Calculated properties

| crystal | symmetry | method | result |
|---|---|---|---|
| Sr7Pd2Ag2 | Imm2 | r2SCAN | formation energy relative to the convex hull 42 meV/atom; cohesive energy of the solid 2.73 eV per atom; density of states at the Fermi energy 0.56 per eV per atom; Sommerfeld parameter γ from the bare DOS at E_F 14.4 mJ/(mol K²); crystallographic density D_x 4.52 g/cm3 |
| Mn2ZnGa | P4/mmm | r2SCAN | formation energy relative to the convex hull 0.0 meV/atom; cohesive energy of the solid 2.88 eV per atom; density of states at the Fermi energy 0.40 per eV per atom; Sommerfeld parameter γ from the bare DOS at E_F 3.72 mJ/(mol K²); crystallographic density D_x 7.14 g/cm3 |
| Sr₃Pt₇In₂ | #166 | r2SCAN | formation energy relative to the convex hull 37 meV/atom; cohesive energy of the solid 4.99 eV per atom; density of states at the Fermi energy 0.47 per eV per atom; Sommerfeld parameter γ from the bare DOS at E_F 13.3 mJ/(mol K²); crystallographic density D_x 12.58 g/cm3; formation enthalpy with spin-orbit coupling -0.794 eV per atom |
| CuNi₃Se₄ | #115 | r2SCAN | formation energy relative to the convex hull 93 meV/atom; cohesive energy of the solid 3.72 eV per atom; density of states at the Fermi energy 0.82 per eV per atom; Sommerfeld parameter γ from the bare DOS at E_F 15.52 mJ/(mol K²); crystallographic density D_x 6.05 g/cm3 |
| Sr₃Ga₃Al | #12 | r2SCAN | formation energy relative to the convex hull 27 meV/atom; cohesive energy of the solid 2.96 eV per atom; density of states at the Fermi energy 0.49 per eV per atom; Sommerfeld parameter γ from the bare DOS at E_F 8.12 mJ/(mol K²); crystallographic density D_x 4.23 g/cm3 |
| LaBi₃Mn₄O₁₂ | #6 | r2SCAN | formation energy relative to the convex hull 40 meV/atom; cohesive energy of the solid 4.89 eV per atom; density of states at the Fermi energy 0.12 per eV per atom; Sommerfeld parameter γ from the bare DOS at E_F 5.8 mJ/(mol K²); crystallographic density D_x 8.20 g/cm3; formation enthalpy with spin-orbit coupling -1.923 eV per atom |
| Mn2Rh5SiB2 | P4/mbm | r2SCAN | formation energy relative to the convex hull 0.0 meV/atom; cohesive energy of the solid 5.73 eV per atom; density of states at the Fermi energy 0.19 per eV per atom; Sommerfeld parameter γ from the bare DOS at E_F 4.4 mJ/(mol K²); crystallographic density D_x 9.17 g/cm3 |
| CoHf6N4 | Cmcm | r2SCAN | formation energy relative to the convex hull 1 meV/atom; cohesive energy of the solid 7.15 eV per atom; density of states at the Fermi energy 0.32 per eV per atom; Sommerfeld parameter γ from the bare DOS at E_F 8.2 mJ/(mol K²); crystallographic density D_x 13.42 g/cm3; formation enthalpy with spin-orbit coupling -1.503 eV per atom |
| LaTaN₂ | #166 | r2SCAN | formation energy relative to the convex hull 119 meV/atom; cohesive energy of the solid 6.76 eV per atom; density of states at the Fermi energy 0.36 per eV per atom; Sommerfeld parameter γ from the bare DOS at E_F 3.40 mJ/(mol K²); crystallographic density D_x 10.75 g/cm3; formation enthalpy with spin-orbit coupling -1.390 eV per atom |
| Y₅AgZn₄ | #123 | r2SCAN | formation energy relative to the convex hull 0.0 meV/atom; cohesive energy of the solid 3.31 eV per atom; density of states at the Fermi energy 0.87 per eV per atom; Sommerfeld parameter γ from the bare DOS at E_F 20.6 mJ/(mol K²); crystallographic density D_x 5.91 g/cm3 |
| Ru2MnGe | P4/mmm | r2SCAN | formation energy relative to the convex hull 49 meV/atom; cohesive energy of the solid 5.23 eV per atom; density of states at the Fermi energy 0.38 per eV per atom; Sommerfeld parameter γ from the bare DOS at E_F 3.64 mJ/(mol K²); crystallographic density D_x 10.27 g/cm3 |
| V₁₂PtGa₃ | #47 | r2SCAN | formation energy relative to the convex hull 16 meV/atom; cohesive energy of the solid 4.71 eV per atom; density of states at the Fermi energy 1.02 per eV per atom; Sommerfeld parameter γ from the bare DOS at E_F 38.6 mJ/(mol K²); crystallographic density D_x 7.72 g/cm3; formation enthalpy with spin-orbit coupling -0.320 eV per atom |